DFT results

HSE run on Bi₂Pb₂S₃Po₂ (No. 164) finished: calculated smallest valence-to-conduction band gap at the same k-point = 0.621 eV, hole effective mass (harmonic mean over directions) = 0.141 m_e
r²SCAN run on AuPtF₆ (No. 2) finished: total magnetic moment per atom = 0.12 μB/atom
r²SCAN run on SnPmSbO₆ (No. 163) finished: formation energy from the elements = -2.33 eV atom⁻¹
r2SCAN+rVV10 run on LaHIBr (R3m) finished: hull distance = 3 meV per atom, cohesive energy per atom = 4.05 eV atom⁻¹, volumetric mass density = 5.20 g/cm³, spin-orbit-corrected formation energy per atom = -1.666 eV atom⁻¹
r²SCAN run on Ba2LaCu4O8 (Cmmm) finished: DOS at EF = 0.14 per eV per atom
r²SCAN run on orthorhombic barium carbonate (No. 62) finished: phonon cutoff frequency = 1532 1/cm, highest long-wavelength LO phonon frequency ωLO = 1532 1/cm, ⟨ωph⟩ = 504 1/cm, Debye temperature ΘD based on the mean phonon frequency ⟨ω⟩ = 967 K, width of the widest forbidden frequency range between phonon bands = 418 1/cm, zero-point energy (ZPE) = 93.8 meV per atom
HSE run on indium(III) sulfide (In₂S₃) (No. 8) finished: calculated energy gap = 1.88 eV; vs lab value: In2S3 (β, I41/amd): band gap 2.0 eV
r2SCAN with HSE06 band edges run on Sr3WN4 (Pmn21), Li on Sr's site, site 2a at 0 0.14 0 (remark: further charges may be stable) finished: zero-phonon line energy E_ZPL for capture of an electron by the defect with charge 0 = 2.55 eV, reorganisation energy λ for electron capture by a centre of charge 0 = 0.37 eV, average phonon energy for electron capture in charge state 0 = 56 meV, lower limit of the Huang-Rhys parameter for electron capture at q = 0 = 6.6, classical barrier for nonradiative electron capture in the 0 charge state = 3.23 eV, emission maximum assuming radiative electron capture by a center of charge 0 = 2.18 eV
r2SCAN+rVV10 run on Ba₂Bi₂O₅(100) on a SnS₂(0001) substrate finished: interface separation energy = 0.288 J m⁻², shortest film–substrate distance = 3.13 Å, interface dipole Δ = -0.409 eV
r²SCAN run on AlBa₂H₇ (No. 15) finished: energy spacing of the two uppermost valence bands = 0.00 eV
r²SCAN run on RbC₂O₂ (No. 12) finished: phonon cutoff frequency = 1799 1/cm, ⟨ωph⟩ = 553 1/cm, Debye temperature ΘD based on the mean phonon frequency ⟨ω⟩ = 1060 K, width of the widest forbidden frequency range between phonon bands = 411 1/cm, zero-point energy (ZPE) = 102.8 meV per atom, isochoric specific heat capacity (298 K) = 0.560 kJ/(kg K)
r²SCAN run on Ga₂Mn₃TiC₂ (No. 156) finished: Ti 3d PDOS at EF (states/eV/Ti atom) = 0.82, Mn 3d PDOS at EF (states/eV/Mn atom) = 0.48, Ga 4s PDOS at EF (states/eV/Ga atom) = 0.009, Ga 4p PDOS at EF (states/eV/Ga atom) = 0.12, C 2p PDOS at EF (states/eV/C atom) = 0.049
r2SCAN+rVV10 shifted to the HSE06 gap run on NaSr2PuTe4 (P2/m) finished: calculated absorption onset energy minus bandgap = 0.19 eV, lowest photon energy with direct absorption coefficient α_dir ≥ 10 μm⁻¹ = 3.09 eV, α_dir(589 nm) = 2.5 per μm, photovoltaic efficiency limit of a 0.5 μm film from direct optical transitions = 23.4 %
r2SCAN+rVV10 with HSE06 band edges run on hexagonal antiperovskite Ba₃SbN, point defect Nᵢ finished: E_CBM - E(+2/+1) = 1.22 eV, E(+1/0) - E_VBM = 0.55 eV, E_CBM - E(+1/0) = 0.89 eV, E(0/−1) - E_VBM = 0.83 eV, E_CBM - E(0/−1) = 0.61 eV
r²SCAN run on AlGa₂La (No. 63) finished: principal component of the electric field gradient at the lanthanum site = -2.13 ×10²¹ V/m², lanthanum electric field gradient (EFG) asymmetry parameter = 0.75, unsigned quadrupole coupling constant (QCC) of La = 10.6 MHz, max. NQR freq. (La) = 2.14 MHz, principal component of the electric field gradient at the gallium site = -1.65 ×10²¹ V/m², gallium electric field gradient (EFG) asymmetry parameter = 0.35
r2SCAN+U run on nickel orthovanadate (Ni₃V₂O₈) (No. 212) (remark: the magnetic order is undecided) finished: total magnetic moment per atom = 0.46 μB/atom
LDA run on SnGa₂Ag₉ (No. 123), neutral point defect V_Ga, 24-atom cell (remark: doubtful) finished: DOS within ~0.4 eV of EF = 0.327 states/eV per atom
r2SCAN+U run on Mn₄Sr₃BaO₁₂ (No. 187) finished: volume per atom = 12.0 Å^3/atom
r2SCAN with HSE06 band edges run on calcium pyrovanadate (Ca₂V₂O₇) (No. 12), point defect Mo_V finished: zero-phonon energy for hole capture at a centre of charge 0 = 3.74 eV, lattice relaxation energy for hole capture by the 0 charge state = 0.60 eV, ⟨ħω⟩ (h⁺ capture, initial q = 0) = 89 meV, lower bound on the HR factor for hole capture at charge 0 = 6.8, emission peak energy for radiative hole capture in charge state 0 = 3.14 eV
optB86b-vdW run on Co3Ga (Fm-3m) (remark: doubtful: the run may have ended in a false, metastable or unconverged electronic or spin state; without LO-TO splitting) finished: highest Γ-point phonon frequency = 261 1/cm
r2SCAN+rVV10 with HSE06 band edges run on In₂MoO₁₀Te₂ (No. 14), point defect V_In, site 4e at 0.18 0.74 0.13, in the growth that favours it most finished: formation energy at the VBM for charge state +1 = 1.73 eV, formation energy at the VBM for charge state 0 = 4.13 eV, formation energy at the VBM for charge state -1 = 5.14 eV, formation energy at the VBM for charge state -3 = 8.80 eV
r²SCAN run on LuB4 (P4/mbm) finished: imaginary dielectric function ε2 (interband only) at 3 eV = 8.3, imaginary dielectric function ε2 (interband only) at 5 eV = 9.0
r2SCAN+rVV10 run on C₁₃H₁₆O (No. 9) finished: electron effective mass along c = 1.1 m_e, me* (⊥ bc) = 4.0 m_e
r2SCAN+U run on MoRbFr₂F₆ (No. 225) finished: mean atoms-in-molecules (AIM) charge on Fr = 0.94 e, mean atoms-in-molecules (AIM) charge on Rb = 0.90 e, mean atoms-in-molecules (AIM) charge on Mo = 2.14 e, mean atoms-in-molecules (AIM) charge on F = -0.82 e
r²SCAN run on Ir₃La₆Ge (No. 11) finished: volume per atom = 29.5 Å^3/atom
LDA run on MoTaSi₂ (No. 25) finished: volume per atom = 14.8 Å^3/atom
HSE run on ferroelectric orthorhombic hafnia, point defect Ir_Hf finished: 300 K emission peak width (FWHM) for capture of a CBM electron by the 0 charge state = 0.67 eV
r²SCAN run on In₂Ni₂Ca (No. 12) finished: hyperbolic bandwidth = 0.00 eV, absorptive part ε2 of the interband dielectric function averaged from 800 to 2500 nm = 41
r2SCAN+U shifted to the HSE06 gap run on MnBi₂NaO₆ (No. 146) finished: static refractive index n(0) = 2.63, high-frequency dielectric constant = 6.91, refractive index at 589 nm = 2.74, optical anisotropy Δn in the long-wavelength limit = 0.148, double refraction for 589 nm light = 0.393, lowest photon energy with direct absorption coefficient α_dir ≥ 1 μm⁻¹ = 1.44 eV
r²SCAN run on IrTi₂B₂ (No. 127) finished: color coordinate L* = 77, CIE a* = 6, b* coordinate in CIELAB colour space = 6, chroma (C*ab) = 9
HSE run on In₂Sc₃Mg, (101̄0)-oriented film, about 9 Å thick ({211} on the underlying cubic axes), with Pb for the outermost In finished: vacuum work function = 3.55 eV
r²SCAN run on SnRh₂Ca₂ (No. 71) finished: electronic density of states N(EF) with SO coupling = 0.64 per eV per atom